DFT results

crystal, symmetry, functional, remark, calculated excess of the optical onset over the energy gap [eV], threshold energy for direct absorption of 10 per micrometer [eV], 589 nm absorption coefficient due to k-conserving transitions [per μm], ideal solar cell efficiency for a 0.5 μm thick absorber with direct absorption only [%]
thallium lanthanum neodymium selenide (Tl3La2NdSe6), "C2/m, monoclinic", r²SCAN+rVV10 shifted to the HSE06 gap, 4f levels left out, 0.98, 3.61, 0.00, 3.6